LuFe2O4 [No. 6] by r2SCAN+U and HSE06 → highest longitudinal-optic (LO) polar mode frequency 725 cm^-1
Ba2CoUO6 [No. 225] by r2SCAN+U and HSE06 (remark: has imaginary modes) → highest longitudinal-optic (LO) polar mode frequency 675 cm^-1
MgZn2MoN4 [No. 121] by DFT-r2SCAN → highest longitudinal-optic (LO) polar mode frequency 826 cm^-1
Yb(OH)2Cl [No. 62] by r2SCAN+rVV10 and HSE06 → highest longitudinal-optic (LO) polar mode frequency 3706 cm^-1
Cd2OS [Cmc21] by DFT-r2SCAN → highest longitudinal-optic (LO) polar mode frequency 512 cm^-1
AuIrF6 [No. 2] by r2SCAN and HSE06 → highest longitudinal-optic (LO) polar mode frequency 654 cm^-1
Ba2Cu2CoO2S2 [I4/mmm] by r2SCAN and PBEsol+U → highest longitudinal-optic (LO) polar mode frequency 488 cm^-1
PbTiO3 [No. 13] by DFT-r2SCAN → highest longitudinal-optic (LO) polar mode frequency 915 cm^-1
SrPtIrO6 [No. 149] by r2SCAN and HSE06 → highest longitudinal-optic (LO) polar mode frequency 672 cm^-1
YbAgO2 [R-3m] by r2SCAN and HSE06 → highest longitudinal-optic (LO) polar mode frequency 635 cm^-1
α-AgF2 by r2SCAN and HSE06 → highest longitudinal-optic (LO) polar mode frequency 532 cm^-1
TiSiO4 [No. 216] by DFT-r2SCAN (remark: has imaginary modes) → highest longitudinal-optic (LO) polar mode frequency 1138 cm^-1
MoN2 [P-6m2] by DFT-r2SCAN → highest longitudinal-optic (LO) polar mode frequency 763 cm^-1
Mg2GeSiN4 [No. 31] by DFT-r2SCAN → highest longitudinal-optic (LO) polar mode frequency 959 cm^-1
Ba3Ir2O9 [No. 167] by r2SCAN and HSE06 → highest longitudinal-optic (LO) polar mode frequency 749 cm^-1